DFT results

Calculations on CdCo3O4 [R-3c] with PBE+U yield a net magnetic moment of 0.00 μB per formula unit.
With r2SCAN+rVV10, we obtain for Mg3N4W [Fmm2] a net magnetic moment of 0.00 μB per formula unit.
Calculations on Mo3RaTe3 [P63/m] with r2SCAN+rVV10 yield a net magnetic moment of 0.00 μB per formula unit.
Calculations on BiBrO2Sr [I4mm] with GGA-PBE yield a net magnetic moment of 0.00 μB per formula unit.
Calculations on GeNOTh2 [P3m1] with r²SCAN (remark: the magnetic order is undecided) yield a net magnetic moment of 0.26 μB per formula unit.
With r2SCAN+rVV10, we obtain for Ag2BrITe4 [C2] a net magnetic moment of 0.00 μB per formula unit.
Calculations on CoMn [Pm-3m] with r2SCAN+SOC yield a net magnetic moment of 4.06 μB per formula unit.
With GGA-PBEsol, we obtain for ThCr2Si2-type Co2LaP2 (remark: other calculations of this phase find no net moment) a net magnetic moment of 0.59 μB per formula unit.
With r²SCAN, we obtain for K4O4Te [P-1] a net magnetic moment of 0.00 μB per formula unit.
With r2SCAN+rVV10, we obtain for AuF7Ru [P212121] a net magnetic moment of 0.00 μB per formula unit.
With rev-vdW-DF2, we obtain for As2CTa2 [R-3m] a net magnetic moment of 0.00 μB per formula unit.
With DD-RSH-CAM, we obtain for AgCl3FeI [P1] (remark: another spin order may be lower) a net magnetic moment of 5.00 μB per formula unit.